Calculated properties

DFT-PBEsol predicts that TaTi$_{7}$N$_{4}$ (P3m1) has a volume of 12.2 Å³/atom.
PBEsol+DMFT predicts that Fe3Pt2Ni (P4/mmm) has a largest lasting moment of a d shell in the paramagnet of 2.605 μB and a largest instantaneous moment of a d shell of 2.827 μB.